{"formula": "CdMnI4", "sg": "C2/m", "xc": "r²SCAN+U+rVV10", "net moment per formula unit [μB]": 0.00}
{"formula": "fluorite-type gold dialuminide", "xc": "DFT-r2SCAN", "magnetic moment per formula unit [μB]": 0.00}
{"formula": "AuCrS2", "sg": "P-3m1", "xc": "DFT-r2SCAN", "remark": "another spin order may be lower", "magnetic moment per formula unit [μB]": 3.00}
{"formula": "TaRhZn", "sg": "Cmcm", "xc": "DFT-r2SCAN", "magnetic moment per formula unit [μB]": 0.00}
{"formula": "beta-manganese(IV) oxide", "xc": "r²SCAN+U", "net magnetic moment [μB/formula unit]": 0.00}
{"formula": "Cu2VS2", "sg": "P1", "xc": "r²SCAN+rVV10", "magnetic moment per formula unit [μB]": 0.00}
{"formula": "KSbSe2", "sg": "P-1", "xc": "r²SCAN+rVV10", "net moment per formula unit [μB]": 0.00}
{"formula": "CaLa2FeO6", "sg": "C2/m", "xc": "r²SCAN+U", "magnetic moment [μB per formula unit]": 0.00}
{"formula": "AgBi7Ge8Te20", "sg": "P1", "xc": "r²SCAN+rVV10", "total magnetic moment [μB per formula unit]": 0.00}
{"formula": "Sr2Fe2BiPN", "sg": "Cm", "xc": "DFT-HSE06", "total spin moment [μB/formula unit]": 0.24}
{"formula": "Ca7CuV8O16", "sg": "C2", "xc": "DFT-HSE06", "net magnetic moment [μB/formula unit]": 5.00}
{"formula": "SrTiF5", "sg": "C2/c", "xc": "r²SCAN+rVV10", "remark": "other calculations of this phase find no net moment", "magnetic moment [μB/formula unit]": 1.00}
{"formula": "Mg2CrNi5B2", "sg": "P4/mbm", "xc": "DFT-PBE", "remark": "another spin order may be lower", "total magnetic moment [μB/formula unit]": 3.89}
{"formula": "YV3O6", "sg": "R3", "xc": "DFT-PBE", "remark": "another spin order may be lower", "net magnetic moment [μB per formula unit]": 6.0}
{"formula": "BaGdCuO2(BO3)", "sg": "P4bm", "xc": "r²SCAN+U", "total magnetic moment per formula unit [μB]": 0.00}
{"formula": "CdGaON", "sg": "P-3m1", "xc": "DFT-r2SCAN", "M_tot [μB per formula unit]": 0.00}